* Ba3Mn2FeO9 in P3m1: MACE-MPA-0 (machine-learned potential) (remark: doubtful) conventional cell volume (Z = 1) 195.2 Å³
* Na2Bi2S3O in Imm2: r²SCAN conventional cell volume (16 atoms) 345.1 Å³
* Pb2HfTiO6 in Amm2: GGA-PBEsol conventional cell volume 264.6 Å³, number of formula units Z 2
* FePt (iron platinum) in Amm2: MACE-MPA-0 (machine-learned potential) conventional cell volume (Z = 6) 169.6 Å³
* orthorhombic bismuth tantalate: r2SCANh conventional cell volume 330.5 Å³, number of formula units Z 4
* PdBi3 in Ccce: r²SCAN conventional cell volume (Z = 8) 883.5 Å³
* LiBi7SbInTe14 in Pm: MACE-MPA-0+D3(BJ) (machine-learned potential) conventional cell volume 775.9 Å³, number of formula units Z 1
* SrCa2Ga9 in R-3m: SG4 conventional cell volume (hexagonal axes) 723.1 Å³, number of formula units Z 3, volume per atom 20.09 Å³